Calculated properties

- Al4Ge4Te3S (Pm): PET-OMat-S+D3(BJ) (machine-learned potential) volume of the conventional unit cell (12 atoms) 318.2 Å³
- cubic W5V3 (Im-3m): LDA cell volume V 228.3 Å³, number of formula units Z 2, volume per atom 14.27 Å³